Calculated properties

[HSEsol] Ta2Al [I4/mmm]: unit cell volume (Z = 2) = 102.3 Å³, volume per atom = 17.05 Å³
[SevenNet-0 (machine-learned potential)] monoclinic Cu2CdSiO2Te2 [C2]: unit cell volume (16 atoms) = 319.9 Å³
[GGA-PBEsol] hexagonal CuCd4As3 [P-6m2]: unit cell volume = 168.7 Å³, number of atoms in the cell = 8
[Stillinger-Weber (force field)] Cd2STe [I-42d]: unit cell volume (16 atoms) = 465.2 Å³
[GGA-PBE] KFeF4 [Cmc21]: unit cell volume = 379.9 Å³, number of formula units Z = 4, volume per atom = 15.83 Å³
[r2SCAN+rVV10] In2GeSe4 [C2/m]: unit cell volume = 348.5 Å³, number of atoms in the cell = 14, volume per atom = 24.89 Å³
[r²SCAN] La2PdPt4Sn3 [P-4m2]: unit cell volume = 220.0 Å³, number of formula units Z = 1
[r2SCAN+rVV10] rhombohedral AgIn2Bi [R3m]: unit cell volume (hexagonal axes) = 317.6 Å³, number of atoms in the cell = 12
[PET-MAD-S 1.6 (machine-learned potential)] orthorhombic Ga2Al4P3Sb3 [Pmm2]: unit cell volume (12 atoms) = 295.0 Å³
[vdW-DF2] tetragonal CuFeSe2 [P-42m]: unit cell volume (Z = 2) = 189.0 Å³
[r2SCAN+rVV10] orthorhombic CsHf4Ti2Si10Te2 [Amm2]: unit cell volume = 1418 Å³, number of atoms in the cell = 76
[MACE-MPA-0 (machine-learned potential)] monoclinic CoNiPtCu4 [C2/c]: unit cell volume = 344.8 Å³, number of formula units Z = 4, volume per atom = 12.32 Å³